Simulation summary

* CsAsF4 (P21): r²SCAN static permittivity 5.7
* Cs6Au2IBr3 (No. 5): PBEsol static permittivity 6.2